Hf₂Mn₃Ga (space group R-3m), -0.5% biaxial strain in the (0001) plane by r2SCAN meta-GGA -> out-of-plane strain normal to (0001) 0.400 %
ZrP₂O₆H₂ (space group P-3m1), -0.8% biaxial strain in the (0001) plane by HSE06+D3 -> out-of-plane strain normal to (0001) 1.273 %
SnSi₇C₈ (space group R3m), +1% biaxial strain in the (0001) plane by r2SCAN meta-GGA -> out-of-plane strain normal to (0001) -0.200 %
Ir₂CuAl₄ (space group R-3m), +0.5% biaxial strain in the (0001) plane by r2SCAN meta-GGA -> out-of-plane strain normal to (0001) -0.346 %
Cd₂Zn₃S₂Te₃ (space group R3m), +2.4% biaxial strain in the (0001) plane by HSE06 hybrid DFT -> out-of-plane strain normal to (0001) -1.537 %